Computed values

## L12 MnNi3 in Pm-3m, +1% uniaxial strain along [110]
MEAM (force field) results
frequency of the lowest Γ-point optical mode (negative values denote imaginary frequencies): 207.4 cm^-1

## PNO2F6 in C2/m, no. 12
r²SCAN+D3(BJ) results
frequency of the lowest Γ-point optical mode (negative values denote imaginary frequencies): 47.25 cm^-1

## RbSnH in P2_1/m, no. 11
GGA-PBEsol results
frequency of the lowest Γ-point optical mode (negative values denote imaginary frequencies): 60.43 cm^-1

## LaYCu2Al6 in Amm2, no. 38, in the unit cell of LaYCu2In6
GGA-PBEsol results
frequency of the lowest Γ-point optical mode (negative values denote imaginary frequencies): 56.23 cm^-1

## SrCaHf2N4 in P4mm, no. 99, +1.6% (001) biaxial strain, out-of-plane dimension fixed
r²SCAN+D3(BJ) results
frequency of the lowest Γ-point optical mode (negative values denote imaginary frequencies): -77.54 cm^-1
mean clamped-ion dielectric constant: 6.007
direction-averaged n(0): 2.451
extraordinary minus ordinary refractive index: 0.031

## V3AlC2 in P6_3/mmc, no. 194
PET-MAD-S 1.6 (machine-learned potential) results
frequency of the lowest Γ-point optical mode (negative values denote imaginary frequencies): 84.42 cm^-1

## Ti5Nb in Cmmm
PET-OMat-S (machine-learned potential) results
frequency of the lowest Γ-point optical mode (negative values denote imaginary frequencies): -33.67 cm^-1

## B33 NiTi, -1.5% (001) biaxial strain, out-of-plane dimension fixed
MACE-MPA-0 (machine-learned potential) results
frequency of the lowest Γ-point optical mode (negative values denote imaginary frequencies): 135.4 cm^-1

## indium beta-alumina (InAl11O17), (10-10) plane strained biaxially by -1%
GGA-PBEsol results
frequency of the lowest Γ-point optical mode (negative values denote imaginary frequencies): 36.67 cm^-1
mean clamped-ion dielectric constant: 3.272
direction-averaged n(0): 1.809

## Hg2Zn4S3Se3 in P3m1, +2% uniaxial strain along [0001], other dimensions held
r²SCAN results
frequency of the lowest Γ-point optical mode (negative values denote imaginary frequencies): 22.12 cm^-1

## Al5N2P2As in R3m, no. 160, under uniaxial strain of -3% in the [1-100] direction
GGA-PBEsol results
frequency of the lowest Γ-point optical mode (negative values denote imaginary frequencies): 46.53 cm^-1

## Al3B2As5 in Imm2, no. 44, +3% (100) biaxial strain, out-of-plane dimension fixed
HSE results
frequency of the lowest Γ-point optical mode (negative values denote imaginary frequencies): 85.08 cm^-1

## TiMo2Ru in F-43m, no. 216, under 9 GPa
HSE results
frequency of the lowest Γ-point optical mode (negative values denote imaginary frequencies): 211.2 cm^-1

## Pb2AlNbO6 in Fm-3m, no. 225, shear strain of +3.6% between the [001] and [110] directions
GGA-PBEsol results
frequency of the lowest Γ-point optical mode (negative values denote imaginary frequencies): -44.72 cm^-1
mean clamped-ion dielectric constant: 6.888
direction-averaged n(0): 2.625

## L-Mg2NF
r²SCAN results
frequency of the lowest Γ-point optical mode (negative values denote imaginary frequencies): 116.8 cm^-1
average κL at 300 K: 16.96 W/m-K
κL perpendicular to c at 300 K: 19.19 W/m-K
lattice thermal conductivity κL along c at 300 K: 12.49 W/m-K
average κL at 300 K (isotopically pure): 17.32 W/m-K

## NiAs-type NbS, (10-10) plane strained biaxially by -3%
vdW-DF3-opt1 results
frequency of the lowest Γ-point optical mode (negative values denote imaginary frequencies): 158.1 cm^-1